Simulation summary

Sm$_{2}$Co$_{15}$Zn$_{2}$ [No. 166] by GGA-PBE → unit cell volume (hexagonal axes) 745.0 Å³, number of formula units Z 3